1. BaSrAg2Bi2 (space group P-3m1): r2SCAN+rVV10 interband ε2 (3 eV) 12, interband ε2 (5 eV) 6.2
2. Sr2Ag4In3Al (space group P-4m2): r²SCAN interband ε2 (3 eV) 4.8, interband ε2 (5 eV) 4.1
3. Hf2Pt (space group I4/mmm): r²SCAN interband ε2 (0.5 eV) 33, interband ε2 (0.75 eV) 30, interband ε2 (1 eV) 24, interband ε2 (1.25 eV) 26, interband ε2 (1.5 eV) 25, interband ε2 (2 eV) 26
4. Tl3SbO7 (space group Cmcm): r²SCAN interband ε2 (3 eV) 2.6, interband ε2 (5 eV) 3.2
5. MgFeGe (space group P4/nmm): r²SCAN interband ε2 (3 eV) 13, interband ε2 (5 eV) 8.3
6. Sc6Ge2SeS3 (space group C2/m): r²SCAN interband ε2 (0.5 eV) 16, interband ε2 (0.75 eV) 11, interband ε2 (1 eV) 8.7, interband ε2 (1.25 eV) 9.8, interband ε2 (1.5 eV) 10, interband ε2 (2 eV) 12
7. La3NiAu3 (space group Imm2): r²SCAN interband ε2 (3 eV) 7.8, interband ε2 (5 eV) 5.9
8. CaInGa (space group P-6m2): r²SCAN interband ε2 (0.5 eV) 6.0, interband ε2 (0.75 eV) 5.1, interband ε2 (1 eV) 6.2, interband ε2 (1.25 eV) 19, interband ε2 (1.5 eV) 26, interband ε2 (2 eV) 56
9. Ba2SnN2 (space group Cmce): r²SCAN interband ε2 (0.5 eV) 10, interband ε2 (0.75 eV) 2.0, interband ε2 (1 eV) 1.3, interband ε2 (1.25 eV) 1.6, interband ε2 (1.5 eV) 1.8, interband ε2 (2 eV) 3.3
10. Zr2Ga (space group P63/mmc): r²SCAN interband ε2 (3 eV) 18, interband ε2 (5 eV) 11
11. Sr3MgPt8 (space group R3m): r²SCAN interband ε2 (0.5 eV) 65, interband ε2 (0.75 eV) 39, interband ε2 (1 eV) 23, interband ε2 (1.25 eV) 29, interband ε2 (1.5 eV) 31, interband ε2 (2 eV) 19
12. Sc3Pt4Ge4 (space group Immm): r²SCAN interband ε2 (0.5 eV) 21, interband ε2 (0.75 eV) 14, interband ε2 (1 eV) 11, interband ε2 (1.25 eV) 14, interband ε2 (1.5 eV) 20, interband ε2 (2 eV) 22